Simulation summary

| crystal | symmetry | method | remark | result |
|---|---|---|---|---|
| LuAg2GaS4 | I-4 | r2SCAN+D3(BJ)-ATM | - | volume of the unit cell 373.3 Å³; number of formula units Z 2 |
| cubic GaCoMnV | P4̄3m | DFT-r2SCAN | - | volume of the unit cell 196.6 Å³; number of atoms in the cell 16 |
| orthorhombic ReAgO₄ | Pnma | r2SCAN+rVV10 | - | volume of the unit cell 348.7 Å³; number of formula units Z 4; volume per atom 14.53 Å³ |
| Fe3W | Pm-3m | DFT-r2SCAN | doubtful | volume of the unit cell (Z = 1) 47.89 Å³ |
| tetragonal ZnBeCdMgS₄ | I4̄ | DFT-PBEsol | - | volume of the unit cell (Z = 2) 316.7 Å³; volume per atom 19.80 Å³ |
| monoclinic Hg₃Pd₇Ba₂O₁₄ | C2/m | PET-OMAD-S (machine-learned potential) | - | volume of the unit cell 718.7 Å³; number of atoms in the cell 52 |
| trigonal BS | P3̄m1 | r2SCAN+rVV10 | - | volume of the unit cell 55.42 Å³; number of formula units Z 2 |
| monoclinic ZnLi₂SiS₂Te₂ | C2 | r2SCAN+SOC | - | volume of the unit cell (16 atoms) 374.8 Å³ |
| monoclinic Zr₂Fe₂CSi₂ | C2/m | PET-OMat-S (machine-learned potential) | - | volume of the unit cell 191.3 Å³; number of atoms in the cell 14 |
| Ga3PAs2 | P3m1 | DFT-PBE | - | volume of the unit cell 136.3 Å³; number of formula units Z 1; volume per atom 22.72 Å³ |
| triclinic Cu₂₉MgO₄₀As₄ | P1̄ | DFT-r2SCAN | - | volume of the unit cell 794.8 Å³; number of atoms in the cell 74 |
| Cs5CuBi2 | R-3m | r2SCAN+rVV10 | - | volume of the unit cell (hexagonal axes) 1079 Å³; number of formula units Z 3 |
| TiWN2 | P-6m2 | PET-OMAD-S (machine-learned potential) | - | volume of the unit cell 39.00 Å³; number of atoms in the cell 4 |
| triclinic NbY₂O₅ | P1̄ | DFT-r2SCAN | - | volume of the unit cell (16 atoms) 262.7 Å³; volume per atom 16.42 Å³ |
| rhombohedral Pd₄Pt₃ | R3 | PET-OMat-S (machine-learned potential) | - | volume of the unit cell (hexagonal axes, Z = 3) 322.7 Å³ |
| orthorhombic AgRbO₂ | Pmmm | DFT-r2SCAN | - | volume of the unit cell 69.30 Å³; number of atoms in the cell 4 |
| trigonal Ge₃C₂S₂ | P3 | DFT-PBEsol | - | volume of the unit cell (Z = 2) 263.2 Å³; volume per atom 18.80 Å³ |
| tetragonal Au₂PdCr | P4/mmm | DFT-r2SCAN | - | volume of the unit cell 64.69 Å³; number of formula units Z 1; volume per atom 16.17 Å³ |
| cubic Zr₄BN₃ | Pm3̄m | PET-OMat-S (machine-learned potential) | - | volume of the unit cell (Z = 1) 101.3 Å³ |
| trigonal Sn₃SrBa₂O₉ | P3̄m1 | rigid-ion Morse (force field) | - | volume of the unit cell (Z = 1) 207.8 Å³ |
| tetragonal Fe₂Ba₂OSe₂H₂ | I4/mmm | CHGNet 0.3.0 (machine-learned potential) | - | volume of the unit cell 348.7 Å³; number of atoms in the cell 18 |
| cubic CeNaRb₂F₆ | Fm3̄m | r2SCAN+U | - | volume of the unit cell 740.0 Å³; number of atoms in the cell 40 |
| inverse spinel In₂MgO₄ | Imma | DFT-HSE06 | - | volume of the unit cell 349.7 Å³; number of formula units Z 4; volume per atom 12.49 Å³ |
| BaIrPtS5O | P1 | DFT-r2SCAN | - | volume of the unit cell 202.7 Å³; number of atoms in the cell 9 |